Simulation summary

amorphous Ge₄₄In₁₁Se₂₆Te₁₉
functional: r2SCAN+rVV10
remark: a learned potential made the glass
S_vib at T = 300 K: 5.10 k_B per atom
zero-point energy per atom: 23.8 meV per atom